First-principles data

Task: estimate the HSE06 result for YIn3GaN5 (space group R3m).
Answer: lowest zone-center optical phonon frequency (negative if imaginary) 42.11 cm-1

Q: What does HSE06 give for F8InPd2 (space group C2/m)?
A: The lowest zone-center optical phonon frequency (negative if imaginary) is 62.01 cm-1.

Task: estimate the r2SCAN result for C3GeMoTi (space group P3m1) (-0.8% (0001) biaxial strain).
Answer: lowest zone-center optical phonon frequency (negative if imaginary) 63.74 cm-1

Q: What does PET-OMAD-S (machine-learned potential) give for Cu4RhTi (space group F-43m)?
A: The lowest zone-center optical phonon frequency (negative if imaginary) is 86.24 cm-1.

Q: What does HSE06 give for Au2GaMn (space group Fm-3m)?
A: The lowest zone-center optical phonon frequency (negative if imaginary) is 70.93 cm-1.

Task: estimate the MACE-MPA-0 (machine-learned potential) result for TaV8 (space group I4/mmm).
Answer: lowest zone-center optical phonon frequency (negative if imaginary) 97.74 cm-1

Task: estimate the HSE06 result for CNZr4 (space group Cmmm) (-2% (010) biaxial strain).
Answer: lowest zone-center optical phonon frequency (negative if imaginary) 67.59 cm-1

Q: What does HISS give for NaCaLaBr6 (space group P3)?
A: The lowest zone-center optical phonon frequency (negative if imaginary) is 50.92 cm-1.

Task: estimate the HSE06 result for MoTaW2 (space group Imm2) (remark: doubtful: differences from other cells or methods may come from unequal k-meshes, smearings or other settings).
Answer: lowest zone-center optical phonon frequency (negative if imaginary) 154.1 cm-1

Q: What does optB88-vdW give for S4TeZr (space group P2/m)?
A: The lowest zone-center optical phonon frequency (negative if imaginary) is 49.25 cm-1.

Task: estimate the rVV10 result for TeAt (space group P-1) (remark: doubtful: this method may have relaxed the cell to another structure than the given one).
Answer: lowest zone-center optical phonon frequency (negative if imaginary) 12.95 cm-1

Q: What does PBEsol give for RhSc2Zn (space group P4/mmm)?
A: The lowest zone-center optical phonon frequency (negative if imaginary) is 122.7 cm-1.

Q: What does MACE-MPA-0 (machine-learned potential) give for BiLaNa2Se4 (space group P2/m)?
A: The lowest zone-center optical phonon frequency (negative if imaginary) is 39.41 cm-1.

Task: estimate the r2SCAN result for TaRuCo (space group P63/mmc) (-1.5% uniaxial strain along [0001]).
Answer: lowest zone-center optical phonon frequency (negative if imaginary) 91.68 cm-1

Task: estimate the r2SCAN result for AuCa2Ga (space group Fm-3m).
Answer: lowest zone-center optical phonon frequency (negative if imaginary) 65.74 cm-1, EPC constant λ 0.448 and electronic MFP λe (T = 300 K) 7.548 nm

Task: estimate the PBEsol result for Al2CuV (space group P4/mmm).
Answer: lowest zone-center optical phonon frequency (negative if imaginary) 184.2 cm-1, basal-plane ρe-ph at room temperature 9.829 μΩ cm, c-axis electron-phonon resistivity at room temperature 8.234 μΩ cm, EPC constant λ 0.122 and electronic MFP λe (T = 300 K) 18.90 nm

Task: estimate the PBEsol result for BHf2 (space group R-3m).
Answer: lowest zone-center optical phonon frequency (negative if imaginary) 43.35 cm-1

Task: estimate the r2SCAN+D3(BJ) result for InS3Si (space group P-31m) ((0001)-plane biaxial strain: +1%, cell clamped out of plane).
Answer: lowest zone-center optical phonon frequency (negative if imaginary) 57.45 cm-1

Task: estimate the PET-OMAD-S+D3(BJ) (machine-learned potential) result for CBr4N2S3 (space group Pna21).
Answer: lowest zone-center optical phonon frequency (negative if imaginary) 33.18 cm-1

Task: estimate the PET-MAD-S 1.6 (machine-learned potential) result for Au2BaSe4Sn (space group I222).
Answer: lowest zone-center optical phonon frequency (negative if imaginary) 23.58 cm-1, mean phonon thermal conductivity κph at a temperature of 300 K 0.678 W m⁻¹ K⁻¹ and κl,avg (300 K, no isotope scattering) 0.680 W m⁻¹ K⁻¹

Q: What does PBEsol give for Mo4W5 (space group I4/mmm) (-2% (100) biaxial strain)?
A: The lowest zone-center optical phonon frequency (negative if imaginary) is 123.5 cm-1.

Task: estimate the PBEsol result for Cu2ZnGeTe4 (space group I-42m) (+0.75% uniaxial strain along [100]).
Answer: lowest zone-center optical phonon frequency (negative if imaginary) 51.30 cm-1

Task: estimate the PBEsol result for VPt (space group P4/mmm) (+1% uniaxial strain along [001]).
Answer: lowest zone-center optical phonon frequency (negative if imaginary) 170.7 cm-1

Q: What does PET-OMAD-S (machine-learned potential) give for Al6CuGe2 (space group P-62m)?
A: The lowest zone-center optical phonon frequency (negative if imaginary) is 52.22 cm-1.